First-principles data

We ran r2SCAN on CdAlPTe (R3m) and found that its conventional cell volume (hexagonal axes) is 319.7 Å³ and its number of atoms in the cell is 12.
When CoSi (R-3m) is calculated with mBEEF, the conventional cell volume (hexagonal axes, 6 atoms) is 62.36 Å³.
We ran r2SCAN on Ga3As2Sb (Cmc21) and found that its conventional cell volume is 592.6 Å³, its number of formula units Z is 4 and its volume per atom is 24.69 Å³.
When C$_{18}$H$_{15}$ClF$_{3}$NO (P1) is calculated with rVV10 (remark: doubtful: the cell isn't fully relaxed), the conventional cell volume is 391.7 Å³ and the number of atoms in the cell is 39.
We ran r2SCAN+rVV10 on Pd$_{4}$SnSi (Pnma) and found that its conventional cell volume is 371.3 Å³ and its number of formula units Z is 4.
When ZnGaPO (P21/c) is calculated with r2SCAN+rVV10, the conventional cell volume (Z = 8) is 517.1 Å³.
When InGa$_{2}$N$_{2}$As (P3m1) is calculated with HSE06, the conventional cell volume is 97.27 Å³, the number of atoms in the cell is 6 and the volume per atom is 16.21 Å³.
When Be13C5N2 (I-4m2) is calculated with PBE, the conventional cell volume (40 atoms) is 272.8 Å³ and the volume per atom is 6.820 Å³.